Calculated properties

We ran r²SCAN+D3(BJ) on CO2 (carbon dioxide) [No. 62] (at p = 1 GPa) and found that its lowest optical phonon at the zone centre (negative if imaginary) is 53.85 cm⁻¹.

We ran optPBE-vdW on LaAgAs [No. 194] and found that its lowest optical phonon at the zone centre (negative if imaginary) is 38.02 cm⁻¹.

When NbCoNiAl [No. 216] is calculated with DFT-PBEsol, the lowest optical phonon at the zone centre (negative if imaginary) is 109.9 cm⁻¹.

We ran DFT-PBEsol on chalcopyrite magnesium silicon phosphide (+0.75% [100]/[001] shear strain) and found that its lowest optical phonon at the zone centre (negative if imaginary) is 114.8 cm⁻¹.

When ZrIrGe [No. 187] is calculated with DFT-PBEsol, the lowest optical phonon at the zone centre (negative if imaginary) is 116.5 cm⁻¹.

We ran PET-MAD-S 1.6+D3(BJ) (machine-learned potential) on KGeSb [No. 156] and found that its lowest optical phonon at the zone centre (negative if imaginary) is 97.78 cm⁻¹.

We ran DFT-r2SCAN on PtLiAgSb [No. 216] and found that its lowest optical phonon at the zone centre (negative if imaginary) is 94.47 cm⁻¹.

We ran DFT-r2SCAN on IrGaGe [No. 216] (constrained to the CoGaGe lattice) and found that its lowest optical phonon at the zone centre (negative if imaginary) is 236.1 cm⁻¹.